[GGA-PBEsol] AuAlS₂ (R-3m, no. 166): directionally averaged hole effective mass (harmonic mean) = 0.600 mₑ, Voigt–Reuss–Hill shear modulus = 30.47 GPa, Young's modulus E in the Hill approximation = 81.77 GPa, c11 = 113.6 GPa, c12 = 38.71 GPa
[r²SCAN] TlRbLi₂TeSe (Pm, no. 6), 4 + 4 superlattice: directionally averaged hole effective mass (harmonic mean) = 0.632 mₑ
[BLYP] PbAu₂SiSe₄ (I222, no. 23): directionally averaged hole effective mass (harmonic mean) = 0.818 mₑ
[HLE17] NaAsSe₃ (C2/m, no. 12) (remark: doubtful): directionally averaged hole effective mass (harmonic mean) = 0.691 mₑ